Computed values

PBE+U run on Ag1 Co1 F6 Ga1 (#150) finished: cell volume V (Z = 3) = 361.0 Å³
r2SCAN run on Fe13Pt3 (Amm2) finished: unit-cell volume = 404.8 Å³, number of formula units Z = 2
PET-OMat-S (machine-learned potential) run on Ag1 In1 Se2 (#31) finished: volume of the unit cell = 234.7 Å³, number of formula units Z = 2
rVV10 run on Cd1 Se1 Sn1 Te1 (#160) finished: conventional cell volume (hexagonal axes, 24 atoms) = 688.5 Å³
PBEsol run on Cu4 Sc1 Si4 U1 (#74) finished: volume of the unit cell (Z = 4) = 591.7 Å³
MACE-MPA-0 (machine-learned potential) run on Mn3Cu3Sn2 (P-6m2) finished: cell volume V (8 atoms) = 120.3 Å³
PBEsol run on Ga3 Mn5 (#140) finished: unit cell volume = 403.2 Å³, number of atoms in the cell = 32
r2SCAN run on Bi1 C2 Ga1 Ti4 (#187) finished: unit cell volume = 118.0 Å³, number of formula units Z = 1